{"formula": "K2ZnS2", "sg": "Ibam", "xc": "PET-OMAD-S (machine-learned potential)", "cell volume V [Å³]": 510.9, "number of formula units Z": 4}
{"formula": "tetragonal BNNiTh", "sg": "P4/nmm", "xc": "r²SCAN", "cell volume V (Z = 2) [Å³]": 100.9}
{"formula": "BaCu2RhF8", "sg": "C2/m", "xc": "r²SCAN", "cell volume V [Å³]": 345.4, "number of atoms in the cell": 24}
{"formula": "LaZn2Al2", "sg": "I4/mmm", "xc": "r2SCAN+rVV10", "cell volume V (Z = 2) [Å³]": 195.6}
{"formula": "hexagonal PSbZr2", "sg": "P6_3/mmc", "xc": "HSE06", "cell volume V [Å³]": 167.5, "number of formula units Z": 2}
{"formula": "Cu2ZnSiS3Se", "sg": "Cm", "xc": "r²SCAN", "cell volume V [Å³]": 298.3, "number of atoms in the cell": 16}
{"formula": "hexagonal intermetallic Hf6FePb2", "sg": "P-62m", "xc": "r²SCAN", "cell volume V (9 atoms) [Å³]": 191.3, "volume per atom [Å³]": 21.26}
{"formula": "FeTi4S8", "sg": "C2/m", "xc": "r²SCAN", "cell volume V (Z = 2) [Å³]": 468.8, "volume per atom [Å³]": 18.03}